DFT results

* Ca2In3Bi3 (Pmmm): r²SCAN+rVV10 convex hull distance ΔE_hull 61 meV per atom, E_coh 2.95 eV atom⁻¹, DOS at E_F 0.41 per eV per atom, Sommerfeld parameter γ from the bare DOS at E_F 7.76 mJ/(mol K²), mass density 7.74 g/cm3, DFT+SOC formation energy -0.451 eV atom⁻¹
* kotoite-type cadmium orthoborate (Cd3(BO3)2): DFT-r2SCAN lattice vibrational entropy at 50 K 21 J/(mol K), lattice vibrational entropy at 100 K 67 J/(mol K), lattice vibrational entropy at 200 K 153 J/(mol K), lattice vibrational entropy at 298 K 221 J/(mol K), lattice vibrational entropy at 600 K 373 J/(mol K), lattice vibrational entropy at 1000 K 502 J/(mol K)
* SrMgCo(PO4)2 (P-1): r²SCAN+U C_V at 50 K 34 J/(mol K), C_V at 100 K 92 J/(mol K), C_V at 200 K 173 J/(mol K), C_V at 298 K 220 J/(mol K), C_V at 600 K 285 J/(mol K), C_V at 1000 K 308 J/(mol K)
* NiB (I41/amd): PBEsol+DMFT Sommerfeld parameter γ 2.946 mJ/(mol K²)
* NbVCAs (P-3m1): DFT-r2SCAN convex hull distance ΔE_hull 52 meV per atom, E_coh 6.05 eV atom⁻¹, DOS at E_F 0.46 per eV per atom, Sommerfeld parameter γ from the bare DOS at E_F 4.32 mJ/(mol K²), mass density 7.32 g/cm3
* Pd2Pt (P-1): PBEsol+DMFT Sommerfeld parameter γ 12.243 mJ/(mol K²)
* Co3Ni (P-6m2): DFT-r2SCAN convex hull distance ΔE_hull 26 meV per atom, E_coh 4.70 eV atom⁻¹, DOS at E_F 0.73 per eV per atom, Sommerfeld parameter γ from the bare DOS at E_F 6.88 mJ/(mol K²), mass density 9.21 g/cm3
* TiMnAu6 (C2/m): DFT-r2SCAN convex hull distance ΔE_hull 42 meV per atom, E_coh 3.82 eV atom⁻¹, DOS at E_F 0.43 per eV per atom, Sommerfeld parameter γ from the bare DOS at E_F 8.08 mJ/(mol K²), mass density 15.72 g/cm3, DFT+SOC formation energy -0.288 eV atom⁻¹
* Ag3AuO2 (R-3m): DFT-r2SCAN C_V at 50 K 70.8 J/(mol K), C_V at 100 K 91.2 J/(mol K), C_V at 200 K 115.2 J/(mol K), C_V at 298 K 129.0 J/(mol K), C_V at 600 K 143.4 J/(mol K), C_V at 1000 K 147.6 J/(mol K)
* CrTi6S12 (C2/m): DFT-r2SCAN convex hull distance ΔE_hull 1 meV per atom, E_coh 5.03 eV atom⁻¹, DOS at E_F 0.36 per eV per atom, Sommerfeld parameter γ from the bare DOS at E_F 16.1 mJ/(mol K²), mass density 3.40 g/cm3
* Er2Ru3Si5 (Ibam): DFT-r2SCAN convex hull distance ΔE_hull 0.0 meV per atom, DOS at E_F 0.15 per eV per atom, Sommerfeld parameter γ from the bare DOS at E_F 3.4 mJ/(mol K²), mass density 8.09 g/cm3
* Ta3W4Nb (Pmm2): PBEsol+DMFT Sommerfeld parameter γ 18.496 mJ/(mol K²)